Simulation summary

compound  space group  method  result
CNiY  P4$_2$/mmc  r²SCAN  unit cell volume (Z = 2) 90.60 Å³; volume per atom 15.10 Å³
AuBaDySe$_3$  Cmcm  r²SCAN+rVV10  cell volume (Z = 4) 630.7 Å³